Computed values

| formula | space group | case | functional | ΔV_rel(N_i) [Å3] | total magnetic moment of the cell with one extra N atom relative to the pristine cell [μ_B] |
|---|---|---|---|---|---|
| Lu2Ge2O7 | C2/m | interstitial N | r²SCAN | 3.9 | 1 |